DFT (r2SCAN) run on CuLa3N [Pnma] finished: CIE 1976 lightness = 78, redness (a*) = -1, CIELAB b* = 14, chroma in the CIE L*a*b* colour space = 14
DFT (r2SCAN) run on BaAg2In [P63/mmc] finished: CIE 1976 lightness = 83, redness (a*) = -9, CIELAB b* = 19, chroma in the CIE L*a*b* colour space = 21